Computed values

At the r2SCAN with HSE06 band edges level, a Eu atom occupying a Sr lattice site (EuSr) in Sr2BiScO6 (P21/c, monoclinic) (under the most favorable growth conditions for the defect) shows a formation energy with Fermi level at valence band top (charge +1) of -1.98 eV, a formation energy with Fermi level at valence band top (charge 0) of 0.68 eV, a formation energy with Fermi level at valence band top (charge -1) of 3.96 eV, a formation energy with Fermi level at valence band top (charge -2) of 7.02 eV and a formation energy with Fermi level at valence band top (charge -3) of 10.32 eV.
At the r2SCAN with HSE06 band edges level, La on Sr's site in BaSr2AlO4F (I4/mcm) (in the growth that favours it most) (remark: further charges may be stable) shows a formation energy with Fermi level at valence band top (charge +1) of -3.58 eV and a formation energy with Fermi level at valence band top (charge -1) of 7.67 eV.
At the r2SCAN+rVV10 with HSE06 band edges level, a Nd atom occupying a Cd lattice site (NdCd) in ordered Mg0.75Cd0.25Te (P-43m, cubic) (under the most favorable growth conditions for the defect) (remark: further charges may be stable) shows a formation energy with Fermi level at valence band top (charge +1) of -0.13 eV, a formation energy with Fermi level at valence band top (charge 0) of 2.37 eV and a formation energy with Fermi level at valence band top (charge -1) of 5.56 eV.
At the r2SCAN with HSE06 band edges level, Fe on Te's site in gamma-TeO2 (P212121) (in the growth that favours it most) shows a formation energy with Fermi level at valence band top (charge -4) of 14.01 eV.
According to r2SCAN with HSE06 band edges, interstitial H in Sr2Zr7O16 (R-3) (in the growth that favours it most) (remark: further charges may be stable) has a formation energy with Fermi level at valence band top (charge +1) of -1.92 eV and a formation energy with Fermi level at valence band top (charge -1) of 5.30 eV.
At the r2SCAN+rVV10 with HSE06 band edges level, Se on Te's site in Cu2CdGeTe2Se2 (C2) (in the growth that favours it most) shows a formation energy with Fermi level at valence band top (charge 0) of 0.01 eV.
According to r2SCAN with HSE06 band edges, H at an interstitial site (H_i) in cubic perovskite strontium titanate (under the most favorable growth conditions for the defect) (remark: The perfect crystal gains by a distortion that a defect or a carrier set off in another calculation, so it is probably unstable at 0 K, and these numbers are for the undistorted form) has a formation energy with Fermi level at valence band top (charge +1) of -1.30 eV and a formation energy with Fermi level at valence band top (charge 0) of 2.04 eV.
According to r2SCAN with HSE06 band edges, Si on B's site in H-LaBO3 (P21/m) (in the growth that favours it most) has a formation energy with Fermi level at valence band top (charge +1) of -1.98 eV, a formation energy with Fermi level at valence band top (charge 0) of 1.99 eV and a formation energy with Fermi level at valence band top (charge -1) of 5.62 eV.